First-principles data

With DFT-HSE06, we obtain for monoclinic barium niobium fluoride (BaNbF7) (No. 11) a calculated minimum direct band gap of 7.03 eV and a bandgap calculated with spin–orbit coupling (SOC) of 6.96 eV.
Calculations on monoclinic HgZrAs2O8 (No. 12) with r2SCAN + SOC yield a bandgap (r2SCAN, SOC included) of 3.43 eV.
With DFT-r2SCAN, we obtain for mixed-valence perovskite AuCsCl3 a calculated E_gap of 0.8 eV.
Calculations on N_S in olivine-type SnMg2S4 (direct coordinates 0.41 0.25 0.3, Wyckoff symbol 4c) with r2SCAN with HSE06 band edges yield a ZPL of the conduction-band-to-defect transition (initial charge state 0) of 2.39 eV, a reorganisation energy λ for electron capture by a centre of charge 0 of 0.79 eV, an average phonon energy for electron capture in charge state 0 of 32 meV, a lower limit of the Huang-Rhys parameter for electron capture at q = 0 of 24.5, a classical NMP barrier (e⁻ capture, initial charge state 0) of 0.80 eV and a peak emission energy E_em for electron capture at charge 0 (if radiative) of 1.60 eV.